We ran r2SCAN+rVV10 with HSE06 band edges on a sulfur vacancy defect (v$_{S}$) in CsCuS$_4$ [P2$_1$2$_1$2$_1$, no. 19] (Wyckoff position 4a at (0.18, 0.9, 0.1), chemical potentials most favourable to the defect) (remark: further charges may be stable) and found that its E$_{form}$ at the VBM (q = 0) is 0.81 eV, its E$_{form}$ at the VBM (q = -1) is 2.57 eV and its E$_{form}$ at the VBM (q = -2) is 4.69 eV. We ran DFT-r2SCAN on YRuF$_6$ [R$\bar{3}$, no. 148] and found that its ⟨q$_{Bader}$⟩(Y) is 2.43 e, its ⟨q$_{Bader}$⟩(Ru) is 1.87 e and its ⟨q$_{Bader}$⟩(F) is -0.72 e. When Na2Ba6Mn2Ta2O17 [P-3m1] is calculated with r2SCAN+U, the ⟨q$_{Bader}$⟩(Na) is 0.87 e, the ⟨q$_{Bader}$⟩(Ba) is 1.61 e, the ⟨q$_{Bader}$⟩(Mn) is 1.94 e, the ⟨q$_{Bader}$⟩(Ta) is 2.93 e and the ⟨q$_{Bader}$⟩(O) is -1.24 e. We ran HSE06 with spin–orbit coupling on hole carriers in BaCu$_2$SnSeS$_3$ [P1, no. 1] and found that its S at carrier concentration 1e+18 cm⁻³ and T = 900 K is 731 μV/K, its S at carrier concentration 1e+19 cm⁻³ and T = 900 K is 533 μV/K, its S at carrier concentration 1e+20 cm⁻³ and T = 900 K is 339 μV/K and its S at carrier concentration 1e+21 cm⁻³ and T = 900 K is 166 μV/K. We ran derived from AMSET without the carriers' screening of phonons (r2SCAN's bands fitted to HSE06's, with spin-orbit coupling), and from the phonons' Boltzmann equation (r2SCAN) on half-Heusler ZrRuTe (temperature: 300) and found that its maximum p-type thermoelectric figure of merit at 900 K (κ$_L$ scaled from 300 K) is 0.92. We ran r2SCAN+rVV10 on glassy silicon calcium oxynitride (Ca/(Si+Ca) = 0.24, N/(N+O) = 0.18) (remark: a learned potential made the glass) and found that its volumetric mass density is 2.70 g/cm3. When interstitial Te in Ga2TeSe2 [I41md] is calculated with r2SCAN+rVV10 with HSE06 band edges (remark: further charges may be stable), the (+2/0) transition level above the valence band is 0.30 eV, the (+2/0) transition level below the conduction band is 2.23 eV, the (0/-2) transition level above the valence band is 2.28 eV and the (0/-2) transition level below the conduction band is 0.24 eV. We ran DFT-PBEsol on SrCaPtAu [C2] and found that its atomic volume is 25 Å3/atom. We ran DFT-r2SCAN on V$_6$MnNi [Pm$\bar{3}$, no. 200] and found that its d ln μ/d ln V of the magnetic moment μ is 4.89 and its bulk modulus −V(∂P/∂V) is 181 GPa. When Sr$_6$PdAg$_5$ [Cmmm, no. 65] is calculated with DFT-r2SCAN, the reflection dip wavelength λ$_{dip}$ is 720 nm and the reflectance at the local minimum of the reflection spectrum is 40 %. When Cd$_2$CP$_2$O$_6$Cl$_2$·5H$_2$O [P$\bar{1}$, no. 2] is calculated with r2SCAN+rVV10, the shear modulus is 14.8 GPa, the tensile modulus is 38.0 GPa, the Poisson's ratio (μ) is 0.28, the crystal density is 3.03 g/cm3, the bulk modulus −V(∂P/∂V) is 27.9 GPa and the universal elastic anisotropy (A$_U$) is 1.4. When the (10$\bar{1}$0) facet of uranium oxide tetrafluoride [R3m, no. 160] (terminated by half a layer of F, with 2 O beneath, from the bulk band edges) is calculated with DFT-HSE06, the surface electron affinity is 6.8 eV. We ran r2SCAN+rVV10 on Pd3P2Se6S2 [P-3m1] (at 600 K) and found that its ω at 50% κ$_{ph}$ accumulation (100 nm grains) is 29 cm^-1 and its ω at 90% κ$_{ph}$ accumulation (100 nm grains) is 96 cm^-1. When a neutral barium interstitial (Ba$_{i}$) in BaAlGe [P6$_3$/mmc, no. 194] (48-site supercell) is calculated with WC, the N(E) within ~0.4 eV of E$_F$ is 0.424 states/eV per atom. When Ba₂NdPaAs₄ [P2/m] is calculated with r2SCAN+rVV10 shifted to the HSE06 gap, the RI (long-wavelength limit) is 3.64, the ion-clamped dielectric constant is 13.2, the real refractive index (589 nm) is 3.36, the birefringence Δn at long wavelengths is 0.243, the 589 nm birefringence is 0.300 and the E$_{onset}$ (direct absorption, α = 1/μm) is 0.64 eV. When KPd2O3 [R-3m] is calculated with DFT-r2SCAN, the conduction-band effective mass is 4.10 m₀. When MgCdSTe [P3m1, no. 156] (+1% uniaxial deformation along [0001]) is calculated with HSEsol (remark: without LO-TO splitting), the highest-frequency Γ mode without LO–TO splitting is 349 cm^-1. We ran r2SCAN+rVV10 on Al$_2$SbP [I$\bar{4}$2d, no. 122] (remark: without LO-TO splitting) and found that its highest-frequency Γ mode without LO–TO splitting is 423 cm^-1. We ran MACE-MPA-0 (machine-learned potential) on selenium on the phosphorus site (Se$_{P}$) (site 2 of 2) in Ga$_2$NP [P1, no. 1] (substituted fraction x = 1/8) and found that its ΔE$_{sub}$ is -0.2 eV. When electrons in the conduction band of FeSi$_4$P$_4$ [P1, no. 1] is calculated with HSE06 with spin–orbit coupling, the S at carrier concentration 1e+18 cm⁻³ and T = 600 K is -584 μV/K, the S at carrier concentration 1e+19 cm⁻³ and T = 600 K is -388 μV/K, the S at carrier concentration 1e+20 cm⁻³ and T = 600 K is -206 μV/K and the S at carrier concentration 1e+21 cm⁻³ and T = 600 K is -71 μV/K. When CrTiSe$_3$ [P2$_1$/m, no. 11] is calculated with r2SCAN with spin–orbit coupling, the spin part of the magnetisation is 0.45 T. When NbPSe [P4/nmm, no. 129] is calculated with PET-OMat-S (machine-learned potential), the C$_{44}$ is 21.80 GPa and the Voigt-Reuss-Hill Poisson ratio ν$_{VRH}$ is 0.241. When TbAuAl [Pnma, no. 62] is calculated with DFT-r2SCAN, the real dielectric function ε$_1$(633 nm) is -4.2 and the ε″(633 nm) is 16. We ran DFT-r2SCAN on Mg$_3$W$_2$Al$_{18}$ [Fd$\bar{3}$m, no. 227] and found that its first-neighbor distance r(W–Al) is 2.59 Å, its Al–Al nearest-neighbor distance is 2.69 Å, its first-neighbor distance r(Mg–Al) is 3.11 Å and its Mg–Mg nearest-neighbor distance is 3.16 Å.